CdFrI$_{3}$(001) slab (space group C2/m), film 6.1 angstroms in thickness / PBEsol / surface EA: 2.73 eV
AlCo$_{2}$Ta$_{2}$Sb(101) slab (space group I$\bar{4}$2d), top layer Co, then TaSb, Co and TaAl, from the bulk band edges / r2SCAN / surface EA: 3.40 eV
AlSrSiH(10$\bar{1}$0) slab (space group P3m1), top layer Sr, then Si, from the bulk band edges / r2SCAN / surface EA: 1.39 eV
Ba$_{2}$Sb$_{3}$(001) slab (space group P2$_{1}$/c), top layer half a plane of Ba, then half a plane of Ba and Sb, from the bulk band edges / r2SCAN+rVV10 / surface EA: 1.73 eV
BaFe2(PO4)2 (space group P1), (001) surface, ending in half a plane of Ba over O, P and 2 O, from the bulk band edges / r2SCAN+U / surface EA: 0.69 eV
HgMgTe$_{2}$(110) slab (space group I$\bar{4}$2d), film 6.8 angstroms in thickness / PBEsol / surface EA: 3.79 eV
rhodochrosite (MnCO3) (space group R-3c), (10-14) surface, ending in O over MnCO, from the bulk band edges / r2SCAN+U / surface EA: 2.03 eV
PdSr$_{2}$O$_{4}$(010) slab (space group Pbam), film 9.8 angstroms in thickness / OFR2 / surface EA: 2.75 eV
ZnBaO$_{2}$(100) slab (space group Pnma), film 11.9 angstroms in thickness / HISS+SOC / surface EA: 1.42 eV
NbVO5 (space group P4/nmm), (100) surface, 13.5 Å film / PBEsol+U / surface EA: 5.40 eV
tolovkite (IrSbS) (space group P2$_{1}$3), (001)-oriented surface, film 15.1 angstroms in thickness / HISS / surface EA: 4.28 eV
InAl4PAs4 (space group Cm), (010) surface, 4.0 Å film / LDA / surface EA: 3.78 eV